Simulation summary

compound; symmetry; theory; result
CuHf₄C₂S; P6̄m2; r2SCAN meta-GGA; "E_hull 99 meV per atom; cohesive energy (E_coh) 6.91 eV atom⁻¹; Fermi-level density of states 0.55 per eV per atom; band value of the electronic specific heat coefficient 10.32 mJ/(mol K²); mass density 11.42 g/cm3; energy of formation including the spin-orbit interaction -0.976 eV atom⁻¹"
Er2Ru3Ge5; Ibam; r2SCAN meta-GGA; "E_hull 0.0 meV per atom; Fermi-level density of states 0.14 per eV per atom; band value of the electronic specific heat coefficient 3.4 mJ/(mol K²); mass density 9.62 g/cm3"
Ga₃Ba₂Si; P6̄m2; r2SCAN meta-GGA; "E_hull 30 meV per atom; cohesive energy (E_coh) 3.43 eV atom⁻¹; Fermi-level density of states 0.52 per eV per atom; band value of the electronic specific heat coefficient 7.32 mJ/(mol K²); mass density 5.09 g/cm3"
CdMgEu; P6̄2m; r2SCAN meta-GGA; "E_hull 6 meV per atom; cohesive energy (E_coh) 1.93 eV atom⁻¹; Fermi-level density of states 0.89 per eV per atom; band value of the electronic specific heat coefficient 6.27 mJ/(mol K²); mass density 5.67 g/cm3"
Ti3VSn2N2; P3m1; r2SCAN meta-GGA; "E_hull 67 meV per atom; cohesive energy (E_coh) 5.40 eV atom⁻¹; Fermi-level density of states 0.58 per eV per atom; band value of the electronic specific heat coefficient 10.96 mJ/(mol K²); mass density 6.72 g/cm3; energy of formation including the spin-orbit interaction -1.042 eV atom⁻¹"
Co2AlSi; P4/mmm; r2SCAN meta-GGA; "E_hull 9 meV per atom; cohesive energy (E_coh) 4.94 eV atom⁻¹; Fermi-level density of states 0.24 per eV per atom; band value of the electronic specific heat coefficient 2.28 mJ/(mol K²); mass density 6.64 g/cm3"
Sc₅Y; Cm; r2SCAN meta-GGA; "E_hull 28 meV per atom; cohesive energy (E_coh) 4.01 eV atom⁻¹; Fermi-level density of states 0.86 per eV per atom; band value of the electronic specific heat coefficient 12.18 mJ/(mol K²); mass density 3.29 g/cm3"
Sn₂GaAu₃; I4/mmm; r2SCAN meta-GGA; "E_hull 85 meV per atom; cohesive energy (E_coh) 3.35 eV atom⁻¹; Fermi-level density of states 0.38 per eV per atom; band value of the electronic specific heat coefficient 5.34 mJ/(mol K²); mass density 11.35 g/cm3; energy of formation including the spin-orbit interaction -0.073 eV atom⁻¹"
SnInPt₂Sr; P2₁/m; r2SCAN meta-GGA; "E_hull 0.0 meV per atom; cohesive energy (E_coh) 4.62 eV atom⁻¹; Fermi-level density of states 0.47 per eV per atom; band value of the electronic specific heat coefficient 5.55 mJ/(mol K²); mass density 10.13 g/cm3; energy of formation including the spin-orbit interaction -0.821 eV atom⁻¹"
Cd₂UBa₂As₄; C2/m; r2SCAN+rVV10; "E_hull 0.0 meV per atom; cohesive energy (E_coh) 3.82 eV atom⁻¹; Fermi-level density of states 0.21 per eV per atom; band value of the electronic specific heat coefficient 4.32 mJ/(mol K²); mass density 6.92 g/cm3; energy of formation including the spin-orbit interaction -1.008 eV atom⁻¹"
AgCu₇; Pmmm; r2SCAN meta-GGA; "E_hull 60 meV per atom; cohesive energy (E_coh) 3.71 eV atom⁻¹; Fermi-level density of states 0.28 per eV per atom; band value of the electronic specific heat coefficient 5.28 mJ/(mol K²); mass density 9.39 g/cm3"
AuNi₅; Cmmm; r2SCAN meta-GGA; "E_hull 82 meV per atom; cohesive energy (E_coh) 4.37 eV atom⁻¹; Fermi-level density of states 1.36 per eV per atom; band value of the electronic specific heat coefficient 19.20 mJ/(mol K²); mass density 11.58 g/cm3; energy of formation including the spin-orbit interaction 0.068 eV atom⁻¹"
VCoSe₄; Pmn2₁; r2SCAN+rVV10; "E_hull 21 meV per atom; cohesive energy (E_coh) 4.04 eV atom⁻¹; Fermi-level density of states 0.28 per eV per atom; band value of the electronic specific heat coefficient 3.96 mJ/(mol K²); mass density 6.08 g/cm3"
SrCoC; P21/c; r2SCAN meta-GGA; "E_hull 97 meV per atom; cohesive energy (E_coh) 4.71 eV atom⁻¹; Fermi-level density of states 0.13 per eV per atom; band value of the electronic specific heat coefficient 0.93 mJ/(mol K²); mass density 5.49 g/cm3"
La2RhGa7; P-4m2; r2SCAN meta-GGA; "E_hull 62 meV per atom; cohesive energy (E_coh) 3.97 eV atom⁻¹; Fermi-level density of states 0.35 per eV per atom; band value of the electronic specific heat coefficient 8.3 mJ/(mol K²); mass density 7.32 g/cm3"
GaPd₂Y₂; Immm; r2SCAN meta-GGA; "E_hull 37 meV per atom; cohesive energy (E_coh) 4.75 eV atom⁻¹; Fermi-level density of states 0.53 per eV per atom; band value of the electronic specific heat coefficient 6.25 mJ/(mol K²); mass density 7.40 g/cm3"